Task: estimate the r2SCAN result for TiCu4Zn5 (P4/mmm).
Answer: electrons per atom (filled shells, Ti 3d) 3.2, band centre from the Fermi level (filled shells, Ti 3d) -1.53 eV, electrons per atom (filled shells, Cu 3d) 9.8, band centre from the Fermi level (filled shells, Cu 3d) -3.38 eV, electrons per atom (filled shells, Zn 3d) 10 and band centre from the Fermi level (filled shells, Zn 3d) -7.62 eV

Q: What does r2SCAN+rVV10 give for Na3NpGe2Te6 (C2/m)?
A: The states at the Fermi level is 0.37 per eV per atom.